Crystal & Space group & Functional & Remark & Energy relative to the Cm ordering with 67% unlike pairs [meV atom⁻¹] \\
\hline
Ag2ZnSiSSe3 & Cc & r2SCANh & doubtful: it includes the strain energy of another functional's geometry & -10.38 \\
Cu$_2$HgSiSeTe$_3$ & P1, No. 1 & r2SCAN-L & doubtful: it includes the strain energy of another functional's geometry & 20.72 \\